We ran r²SCAN on orthorhombic In₂AsP in Imma, orthorhombic and found that its unit cell volume is 701.1 Å³ and its number of formula units Z is 8.
When rhombohedral LaY₃P₄ in R-3m, rhombohedral is calculated with r2SCAN+rVV10, the unit-cell volume (hexagonal axes, Z = 6) is 1148 Å³ and the volume per atom is 23.92 Å³.
When trigonal NaInS₂ in P-3m1, trigonal is calculated with GGA-PBEsol, the unit-cell volume is 83.54 Å³ and the number of formula units Z is 1.
We ran r2SCAN+rVV10 on monoclinic VTcN₄H₄ in Pm, monoclinic and found that its volume of the conventional unit cell (Z = 1) is 77.70 Å³ and its volume per atom is 7.770 Å³.
We ran revTPSS on hexagonal ordered Ge₀.₇₅Si₀.₂₅ in P6₃mc, hexagonal and found that its cell volume V (8 atoms) is 178.3 Å³.
When rhombohedral BaSrF₄ in R-3m, rhombohedral is calculated with SevenNet-0+D3(BJ) (machine-learned potential), the cell volume V (hexagonal axes) is 333.0 Å³ and the number of formula units Z is 3.
When orthorhombic CaZn₅ in Pnma, orthorhombic is calculated with r²SCAN, the unit cell volume is 426.0 Å³ and the number of formula units Z is 4.
We ran HSEsol on orthorhombic osmium diboride and found that its conventional cell volume is 53.58 Å³ and its number of formula units Z is 2.
When cubic Fe (iron) in Fm-3m, cubic is calculated with rMS-RPBEl (remark: doubtful), the unit cell volume (4 atoms) is 48.01 Å³.
We ran PET-MAD-S 1.6 (machine-learned potential) on rhombohedral HgGa₄Bi₄Se in R3m, rhombohedral and found that its volume of the unit cell (hexagonal axes, 30 atoms) is 951.2 Å³.
We ran MACE-MPA-0 (machine-learned potential) on monoclinic Mg₄NbS₃O₂ in Cm, monoclinic and found that its volume of the conventional unit cell (20 atoms) is 300.9 Å³ and its volume per atom is 15.05 Å³.
We ran HSE on trigonal Ag₄Zn₄Sn₃O₁₂ in P3m1, trigonal and found that its cell volume (Z = 1) is 317.4 Å³ and its volume per atom is 13.80 Å³.